crystal & functional & remark & result \\
\hline
amorphous Hf$_{0.8}$Y$_{0.12}$Sr$_{0.08}$O$_{1.7}$N$_{0.11}$ & r2SCAN+rVV10 & a learned potential made the glass & ⟨Z*⟩ of Hf 4.82 e; ⟨Z*⟩ of N -3.04 e; ⟨Z*⟩ of O -2.48 e; ⟨Z*⟩ of Sr 2.66 e; ⟨Z*⟩ of Y 3.93 e \\
amorphous Ta$_{2}$O$_{5}$-HfO$_{2}$-ZrO$_{2}$-Al$_{2}$O$_{3}$ (molar ratio 26.6:35.1:35.1:3.2) & r2SCAN+rVV10 & a learned potential made the glass & ⟨Z*⟩ of Al 3.28 e; ⟨Z*⟩ of Hf 5.21 e; ⟨Z*⟩ of O -2.49 e; ⟨Z*⟩ of Ta 5.95 e; ⟨Z*⟩ of Zr 5.28 e \\
amorphous SiO$_{2}$-SrO (molar ratio 76:24) & r2SCAN+rVV10 & a learned potential made the glass & ⟨Z*⟩ of O -1.69 e; ⟨Z*⟩ of Si 3.14 e; ⟨Z*⟩ of Sr 2.40 e \\
amorphous SiO$_{2}$-BaO (molar ratio 74:26) & r2SCAN+rVV10 & a learned potential made the glass & ⟨Z*⟩ of Ba 2.59 e; ⟨Z*⟩ of O -1.73 e; ⟨Z*⟩ of Si 3.16 e \\
amorphous Ta50Bi26Nb24 oxide & r2SCAN+rVV10 & a learned potential made the glass & ⟨Z*⟩ of Bi 4.40 e; ⟨Z*⟩ of Nb 6.07 e; ⟨Z*⟩ of O -2.51 e; ⟨Z*⟩ of Ta 6.01 e \\
amorphous HfO$_{2}$-La$_{2}$O$_{3}$ (molar ratio 88.9:11.1) & r2SCAN+rVV10 & a learned potential made the glass & ⟨Z*⟩ of Hf 4.92 e; ⟨Z*⟩ of La 4.28 e; ⟨Z*⟩ of O -2.52 e \\
amorphous Ta$_{2}$O$_{5}$-Ga$_{2}$O$_{3}$ (molar ratio 65:35) & r2SCAN+rVV10 & a learned potential made the glass & ⟨Z*⟩ of Ga 3.26 e; ⟨Z*⟩ of O -2.27 e; ⟨Z*⟩ of Ta 5.74 e \\
amorphous La53Zr40Te7 oxide & r2SCAN+rVV10 & a learned potential made the glass & ⟨Z*⟩ of La 4.16 e; ⟨Z*⟩ of O -2.56 e; ⟨Z*⟩ of Te 3.79 e; ⟨Z*⟩ of Zr 4.91 e \\
amorphous In$_{2}$O$_{3}$-ZnO-SnO$_{2}$ (36 mol% SnO$_{2}$ and 24.2 mol% In$_{2}$O$_{3}$, balance ZnO) & r2SCAN+rVV10 & a learned potential made the glass & ⟨Z*⟩ of In 3.27 e; ⟨Z*⟩ of O -2.11 e; ⟨Z*⟩ of Sn 3.99 e; ⟨Z*⟩ of Zn 2.18 e \\
amorphous In$_{0.92}$Zn$_{0.08}$O$_{1.46}$ & r2SCAN+rVV10 & a learned potential made the glass & ⟨Z*⟩ of In 3.25 e; ⟨Z*⟩ of O -2.16 e; ⟨Z*⟩ of Zn 2.14 e \\
amorphous Si$_{0.75}$La$_{0.25}$O$_{0.46}$N$_{0.94}$ & r2SCAN+rVV10 & a learned potential made the glass & ⟨Z*⟩ of La 4.02 e; ⟨Z*⟩ of N -2.53 e; ⟨Z*⟩ of O -2.20 e; ⟨Z*⟩ of Si 3.18 e \\
amorphous Al63Si37 oxynitride with 50% N & r2SCAN+rVV10 & a learned potential made the glass & ⟨Z*⟩ of Al 2.77 e; ⟨Z*⟩ of N -2.32 e; ⟨Z*⟩ of O -2.00 e; ⟨Z*⟩ of Si 3.13 e \\